DFT results

Formula & Space group & Case & Method & Lowest optical phonon at the zone centre (negative if imaginary) [cm⁻¹] \\
\hline
gamma-AlTi & No. 123 & -1.5% isotropic strain within the (001) plane & EAM (force field) & 271.6 \\